hybrid DFT (HSE06) predicts that orthorhombic InGaTe$_2$ (space group Pbca) has a calculated direct band gap of 1.30 eV and a calculated E$_{gap}$ with SO coupling of 1.18 eV.